1. CsNaMg2Sb2 (P-3m1): r2SCAN meta-GGA mass per unit volume 3.809 g/cm³, mean NN distance 3.122 Å, length of lattice vector a 4.927 Å, c 9.288 Å, mean bond length between the Mg site and its 7 nearest neighbours 3.010 Å
2. Lu4Zr3O12 (P-1): r2SCAN meta-GGA mass per unit volume 8.00 g/cm³, decomposition energy (negative if stable) -18 meV atom⁻¹, cohesive energy (E_coh) 7.43 eV per atom